First-principles data

- ordered Ga0.4Al0.6P (space group R3m), +1.2% uniaxial strain along [11-20]: PBEsol average electron effective mass 0.35 m₀
- Hf6MnAs2 (space group P-62m): r2SCAN (remark: metallic, and in good metals electrons carry most of the heat) bulk-to-shear modulus ratio 1.85, longitudinal sound velocity 4.27 km s⁻¹, transverse elastic wave velocity vt 2.39 km s⁻¹, average sound velocity 2.66 km s⁻¹, θD 297 K, glass limit of κ_lat 0.71 W/(m·K)
- ordered Sr0.25Ca0.75Ge0.25Si0.75 (space group Pmm2): r2SCAN mean atoms-in-molecules (AIM) charge on Sr 1.28 e, mean atoms-in-molecules (AIM) charge on Ca 1.34 e, mean atoms-in-molecules (AIM) charge on Ge -1.38 e, mean atoms-in-molecules (AIM) charge on Si -1.30 e
- Ge5C3 (space group P-43m): LDA V/N 14.3 Å³ per atom
- Cs2HgBr4 (cesium tetrabromomercurate) (space group Pnma): r2SCAN+rVV10 mean atoms-in-molecules (AIM) charge on Cs 0.86 e, mean atoms-in-molecules (AIM) charge on Hg 0.65 e, mean atoms-in-molecules (AIM) charge on Br -0.59 e
- ordered Hf0.5Zr0.5AsTe (space group Imm2): r2SCAN number of 4p electrons per arsenic atom in filled states 3.5, As 4p-band center vs. EF (occupied states) -3.01 eV, number of 5s electrons per tellurium atom in filled states 1.7, Te 5s-band center vs. EF (occupied states) -11.22 eV, number of 5p electrons per tellurium atom in filled states 4.3, Te 5p-band center vs. EF (occupied states) -2.80 eV
- AgCuIn2Te2Se2 (space group C2), (110) surface, ending in Te over In and, on the other side, ending in Ag over Se: r2SCAN+rVV10 average surface energy of the two slab faces 0.46 J/m^2, mean tensile surface stress τ (in-plane average) 0.0 N/m
- BaAu2O4 (space group I41/a), H_i, in equilibrium with the phases into which the crystal would decompose: r2SCAN with HSE06 band edges (remark: further charges may be stable) formation energy for EF in the middle of the band gap 1.48 eV
- As3Se4 (space group C2/m): r2SCAN+rVV10 Drude plasma frequency for E ∥ a 3.95 eV, ħω_p,b 3.09 eV, plasma frequency along the c axis 1.68 eV, maximum directional plasma frequency ωp,max 4.04 eV
- Li5TaO5 (space group C2/m), electrons: HSE06+SOC Seebeck coefficient at 600 K and a carrier concentration of 1e+18 cm⁻³ -722 μV K⁻¹, Seebeck coefficient at 600 K and a carrier concentration of 1e+19 cm⁻³ -524 μV K⁻¹, Seebeck coefficient at 600 K and a carrier concentration of 1e+20 cm⁻³ -326 μV K⁻¹, Seebeck coefficient at 600 K and a carrier concentration of 1e+21 cm⁻³ -136 μV K⁻¹
- Tl2Pb3PaSe6 (space group C2/m): r2SCAN+rVV10 volume magnetization μ0M 0.033 T
- Ca2Pd3P (space group R-3m): r2SCAN calcium electric field gradient (Vzz) -0.87 ×10²¹ V/m², (Vxx − Vyy)/Vzz at the Ca site 0.00, absolute value of eQV_zz/h at the calcium nucleus 0.857 MHz, highest nuclear quadrupole resonance frequency of calcium 0.184 MHz, phosphorus electric field gradient (Vzz) 3.51 ×10²¹ V/m², (Vxx − Vyy)/Vzz at the P site 0.00
- ordered Hg0.2Zn0.8S (space group I-4m2): PBEsol C13 63.36 GPa, C33 101.0 GPa, C44 40.32 GPa, Hill-averaged Poisson ratio 0.327, isotropic aggregate VP 4.733 km s⁻¹, transverse wave speed cT in a polycrystalline solid 2.402 km s⁻¹
- MnRu2As (space group Fm-3m): r2SCAN plasma frequency 4.17 eV, root mean square (RMS) electron velocity on the Fermi surface 4.50 ×10⁵ m/s, ρ·λ 13.4 ×10⁻¹⁶ Ω m²
- AgHgSBr (space group Pmma): r2SCAN+rVV10 magnetic moment 0.00 μB/atom
- MgZn6Ga6 (space group P6/mmm): r2SCAN ħω_p (intraband, unscreened) 7.14 eV, lowest of the three principal unscreened plasma energies 7.00 eV, lowest plasmon excitation energy 13.35 eV, localized surface plasmon resonance quality factor −ε1/ε2 at 633 nm 1.6, solar energy absorption of an opaque layer 14 %, luminous transmittance of a 10 nm thick film 9 %